Q: What does hybrid DFT (HSE06) give for HfPd5 (space group Cmmm)?
A: The volume of the conventional unit cell is 187.1 Å³, the number of formula units Z is 2 and the volume per atom is 15.59 Å³.

Task: estimate the PBEsol+SOC result for Ba2ZnPb (space group Fm-3m).
Answer: conventional cell volume (Z = 4) 560.8 Å³

Task: estimate the DFT (r2SCAN) result for layered perovskite Sr2VO4.
Answer: volume of the conventional unit cell 183.8 Å³ and number of formula units Z 2

Task: estimate the DFT (PBEsol) result for SrSeV2O8 (space group C2/m).
Answer: cell volume V 348.7 Å³ and number of atoms in the cell 24

Q: What does B3LYP give for osmium tetraoxide (space group C2/c) (remark: it relaxed far from the starting structure)?
A: The unit cell volume is 530.4 Å³ and the number of atoms in the cell is 20.

Q: What does DFT (PBEsol) give for HfZr2Ru3 (space group P4/mmm)?
A: The volume of the conventional unit cell is 100.6 Å³ and the number of formula units Z is 1.

Task: estimate the hybrid DFT (HSE06) result for TiRhBi (space group F-43m).
Answer: unit cell volume (12 atoms) 237.8 Å³

Q: What does DFT (LDA) give for PtPd2NiSi4 (space group Pm)?
A: The unit cell volume (8 atoms) is 109.6 Å³.

Task: estimate the hybrid DFT (HSE06) result for Ag3LaGa2O6 (space group C2/m).
Answer: unit-cell volume (24 atoms) 336.8 Å³

Q: What does revTPSS give for ruthenium diselenide (space group Pa-3)?
A: The cell volume V (12 atoms) is 209.9 Å³.

Q: What does DFT (PBE) give for Gd4GaSbS9 (space group Aea2)?
A: The volume of the unit cell (120 atoms) is 2731 Å³ and the volume per atom is 22.76 Å³.

Q: What does r2SCAN+rVV10 give for indium monophosphide?
A: The volume of the conventional unit cell (8 atoms) is 203.9 Å³.

Q: What does DFT (LDA) give for BaMgSbF (space group P4/nmm)?
A: The cell volume is 194.6 Å³ and the number of atoms in the cell is 8.

Task: estimate the DFT (PBEsol) result for Bi2RuCoO6 (space group P4/mmm).
Answer: unit cell volume (Z = 1) 116.3 Å³

Q: What does r2SCAN+U give for CaMoO3 (space group P21/c)?
A: The conventional cell volume (20 atoms) is 240.2 Å³ and the volume per atom is 12.01 Å³.

Task: estimate the SOGGA result for L10 VIr (space group P4/mmm).
Answer: unit cell volume (Z = 1) 26.72 Å³

Task: estimate the DFT (PBEsol) result for ZrCrN2 (space group P-6m2).
Answer: cell volume 39.66 Å³ and number of atoms in the cell 4

Task: estimate the r2SCAN+rVV10 result for AuSn2SiAs3 (space group P-1).
Answer: conventional cell volume 340.3 Å³ and number of formula units Z 2

Q: What does PET-OMAD-S (machine-learned potential) give for CaPbTe2 (space group P4/mmm)?
A: The volume of the conventional unit cell is 130.0 Å³ and the number of atoms in the cell is 4.

Q: What does r2SCAN+rVV10 give for CoPtTe4 (space group C2/m)?
A: The volume of the conventional unit cell (Z = 2) is 285.1 Å³.

Q: What does optPBE-vdW give for SrAu2Zn2 (space group I4/mmm)?
A: The unit cell volume (10 atoms) is 222.6 Å³.

Task: estimate the GFN1-xTB (tight binding) result for ZrS3 (space group P21/m) (remark: doubtful: it relaxed to a cell whose proportions differ from the given one's by over 8%).
Answer: cell volume 151.5 Å³, number of formula units Z 2 and volume per atom 18.94 Å³

Task: estimate the SevenNet-0 (machine-learned potential) result for RbSbO2 (space group C2/c).
Answer: volume of the unit cell 359.1 Å³ and number of atoms in the cell 16

Q: What does r2SCAN+rVV10 give for NH4Mo5S10·2NH3 (space group Pm)?
A: The unit-cell volume (28 atoms) is 408.5 Å³.